DFT results

triclinic Cs2AuI3Br2 (space group P-1) by evGW0@r2SCAN -> calculated lowest direct band-gap energy E_dir 1.070 eV
rhombohedral Al5P3As2 (space group R3m) by r2SCAN-L -> calculated lowest direct band-gap energy E_dir 2.603 eV
rhombohedral InAl4N2P3(11-20) surface (space group R3m), 5.5 Å thin film by DFT (LDA) -> calculated lowest direct band-gap energy E_dir 0.694 eV
21R-SiC (space group R3m) by DFT-r2SCAN -> calculated lowest direct band-gap energy E_dir 3.384 eV; vs measured: SiC (3C, F-43m): smallest direct gap = 6.0 eV (298 K)
monoclinic SnSi4O9 (space group C2) by DFT-HSE06 -> calculated lowest direct band-gap energy E_dir 4.574 eV, orientationally averaged effective hole mass (harmonic average) 2.761 mₑ
tetragonal ZnGa2SiAs4 (space group I-42m), +2% equibiaxial strain in (100), other strain components zero by OFR2 -> calculated lowest direct band-gap energy E_dir 0.730 eV
Sb2Te5 (space group C2/m), sheet, 2 layers by HISS+SOC -> calculated lowest direct band-gap energy E_dir 1.067 eV
rhombohedral HgIn4P4S (space group R3m) by HSEsol -> calculated lowest direct band-gap energy E_dir 1.038 eV